DFT results

## Zr2NbSi2 [P4/mbm], (310) surface
r2SCAN results
specific surface energy: 2.41 J/m^2

## BeTe [F-43m], Cu on Be's site
r²SCAN with HSE06 band edges results
acceptor ionization energy (0/-): 0.48 eV
E_c − ε(0/-): 2.22 eV

## AlTi4N3 [P63/mmc]
PET-MAD, Reuss's bound at 300 K, on a structure that the potential relaxed and DFT didn't results
bulk modulus B: 183 GPa
measured: bulk modulus 185 GPa (sound velocities)

## TaWMoS6 [Cm]
mBEEF results
remark: doubtful: it includes the strain energy of another functional's geometry
ΔE_f: -0.87 eV/atom

## Ag2Au2InMgSc2 [P-4m2]
r2SCAN results
n(In 5s) per atom summed over filled states: 1.3
indium 5s band centre (filled states only, Fermi level at zero): -6.11 eV
n(In 5p) per atom summed over filled states: 2.9
indium 5p band centre (filled states only, Fermi level at zero): -3.02 eV

## LiPtGa2 [Fm-3m]
PBEsol + SOC results
superconducting pairing gap: 0.066 meV
λ_L: 36 nm
coherence length ξ: 2200 nm
phonon-enhanced Sommerfeld coefficient: 3.1 mJ/(K² mol of formula units)
Fermi-level density of states g(E_F) summed over spin: 0.23 per eV per atom
plasma frequency: 6.6 eV

## As2O6Pb [P-31m], positive charge carriers (holes)
HSE06 + SOC results
Seebeck coefficient (1e+18 cm⁻³ doping, 600 K): 592 μV/K
Seebeck coefficient (1e+19 cm⁻³ doping, 600 K): 395 μV/K
Seebeck coefficient (1e+20 cm⁻³ doping, 600 K): 208 μV/K
Seebeck coefficient (1e+21 cm⁻³ doping, 600 K): 87 μV/K

## GaMn8Nb3 [P3m1]
r2SCAN results
plasma frequency ω_p: 1.43 eV
Fermi-surface rms average of v_F: 1.21 ×10⁵ m/s
product of electrical resistivity ρ and carrier mean free path λ: 32.7 ×10⁻¹⁶ Ω m²
minimum unscreened plasma frequency: 1.04 eV
Drude plasma energy (maximum over directions): 1.98 eV
resistivity × MFP along the best axis: 18.5 ×10⁻¹⁶ Ω m²

## Ag2SeS3 [Cc]
r2SCAN results
average QTAIM charge of Ag: 0.45 e
average QTAIM charge of Se: 0.61 e
average QTAIM charge of S: -0.51 e

## tetragonal CaO6Sr2W, Sr-on-Ca antisite (SrCa)
HSE06 results
remark: The perfect crystal gains by a distortion that a defect or a carrier set off in another calculation, so it is probably unstable at 0 K, and these numbers are for the undistorted form
ε(+/0) − E_v: 1.06 eV
donor ionization energy (+/0): 3.47 eV

## Cu6PdRh [P4/mmm]
r2SCAN results
nearest-neighbour spacing d(Cu–Cu): 2.58 Å
shortest Pd–Cu bond length: 2.58 Å
shortest Rh–Cu bond length: 2.58 Å

## As2Sc3Te [P63/mmc]
PBEsol + SOC results
temperature coefficient of resistance (TCR) at 300 K: 0.38 % per K
ρ(77 K): 2.3 μΩ cm
8 nm wire resistivity at 300 K along the best of three axes: 28 μΩ cm
current-weighted carrier mean free path ℓ (300 K): 14 nm
transport relaxation time τ_tr (Drude model, 300 K): 27 fs
carrier thermal conductivity at 300 K according to the Wiedemann–Franz law: 36 W m⁻¹ K⁻¹

## NaBiO2 [C2/c]
r2SCAN results
crystal density: 7.06 g/cm³
E_compound − E_competing phases: -19 meV/atom
atomisation energy per atom: 3.74 eV/atom

## Br5CsMgMn [C2/c]
r²SCAN+U+rVV10 results
Mg quadrupolar coupling magnitude: 6.75 MHz
highest nuclear quadrupole resonance frequency of magnesium: 1.82 MHz
electric field gradient (EFG) V_zz at manganese nuclei: -1.39 ×10²¹ V/m²
η of the EFG at Mn: 0.74
Mn quadrupolar coupling magnitude: 11.1 MHz
highest nuclear quadrupole resonance frequency of manganese: 3.06 MHz

## Cu2CdSnSe3S [Cm], Cd vacancy, in the growth that favours it most
r²SCAN with HSE06 band edges results
remark: further charges may be stable
ΔH_f (E_F = E_VBM + E_g/2): 1.35 eV

## Hf2TiAlC [P4/mmm]
r2SCAN results
real part of the dielectric constant at a wavelength of 633 nm: 14
optical dielectric constant (imaginary part, 633 nm): 15